First-principles data

r2SCAN run on intermetallic Rh2MnAl (P4/mmm) finished: Rh 4d orbital occupancy per atom = 8.5, occupied Rh 4d band center relative to the Fermi level = -2.78 eV, Mn 3d orbital occupancy per atom = 5.4, occupied Mn 3d band center relative to the Fermi level = -2.88 eV, Al 3p orbital occupancy per atom = 2.1, occupied Al 3p band center relative to the Fermi level = -4.08 eV
r2SCAN run on BaSe2O5 (P21/c) finished: effective hole mass parallel to a = 3.1 mₑ, hole effective mass along [010] = 9.8 mₑ, hole effective mass m_h* normal to the (001) plane = 15 mₑ
r2SCAN run on ZnWO4 (P2/c) finished: theoretical minimum direct energy gap = 3.276 eV
r2SCAN run on monoclinic Ga2S3 finished: largest squared electromechanical coupling factor for thickness-shear vibration = 1.5 %, maximum effective transverse piezoelectric coefficient e_31,f = 0.24 C m⁻², maximum energy harvesting figure of merit = 0.6 GPa
r2SCAN run on NaMg(SO4)F·2H2O (P21/m) finished: m*_DOS (electrons) = 0.53 mₑ, N_C (300 K) = 9.6e+18 cm^-3, energy offset of the second conduction band from the first = 2.75 eV, m_h* = 11 mₑ, density of states effective mass of holes = 9.0 mₑ, valence-band effective DOS at 300 K = 6.7e+20 cm^-3
r2SCAN with HSE06 band edges run on strontium gallium oxide (Sr3Ga2O6) (I4/mmm), substitutional N on the O site (N_O), 8g (0, 0.5, 0.08) finished: full width at half maximum of the emission band at 300 K for hole capture at charge -1 = 0.59 eV
r2SCAN+rVV10 run on tetragonal AlInAs2(112) [zincblende (110)]/sillenite Bi12GeO20(110) interface finished: ideal work of separation (W_sep) = 0.76 J m⁻², shortest distance across the interface = 1.76 angstrom, interface dipole potential = 1.29 eV
r2SCAN run on intermetallic SrAuSn (C2/m) finished: ε_2 at 0.5 eV excluding the intraband (Drude) term = 19, ε_2 at 0.75 eV excluding the intraband (Drude) term = 21, ε_2 at 1 eV excluding the intraband (Drude) term = 23, ε_2 at 1.25 eV excluding the intraband (Drude) term = 20, ε_2 at 1.5 eV excluding the intraband (Drude) term = 17, ε_2 at 2 eV excluding the intraband (Drude) term = 19
HSE06 run on GaSBr (Pmn21) finished: theoretical bandgap = 3.31 eV
r2SCAN run on Ta2HfSiC4 (P3m1) finished: density of states N(E) averaged over approximately E_F ± 0.2 eV = 0.328 states/eV per atom, shear modulus (VRH average) = 59.11 GPa, polycrystalline Young's modulus (Hill) = 160.8 GPa, C11 = 293.9 GPa, C12 = 139.9 GPa, C13 = 169.0 GPa
r2SCAN+rVV10 run on KHgRuCl6 (P312) finished: potassium electric field gradient (V_zz) = -0.90 ×10²¹ V/m², absolute value of eQV_zz/h at the potassium nucleus = 1.31 MHz, highest zero-field quadrupole resonance frequency of the K nuclei = 0.654 MHz
r2SCAN run on monoclinic double perovskite Sr2CaMoO6, (010)-oriented surface, terminated by O over O and Sr finished: energy of occupied surface states above the valence band maximum = 1.15 eV, mean tensile surface stress (τ_11 + τ_22)/2 = 0.5 N/m
r2SCAN+U run on potassium lead plutonium chloride (KPbPuCl6) (P42nm) finished: saturation magnetisation μ_0M_s = 0.19 T
r2SCAN+rVV10 run on amorphous Ge13Se53S26Te8 (remark: a learned potential made the glass; its conductivities tend to be high) finished: k_min(300 K) in the Cahill-Pohl model = 0.24 W/m·K, Cahill-Pohl minimum thermal conductivity at high temperature = 0.24 W/m·K, longitudinal speed of sound = 2.04 km/s, transverse speed of sound = 1.08 km/s
r2SCAN run on intermetallic Pd12CuAu6 (R-3) finished: saturation magnetisation μ_0M_s = 0.087 T, electron spin polarisation at ε_F = -45 %
HSE06 run on SC16 GaAs, substitutional Fe on the Ga site (Fe_Ga), 1-in-16 replacement (remark: doubtful: it includes the strain energy of another functional's geometry) finished: substitution energy E_sub = 1.05 eV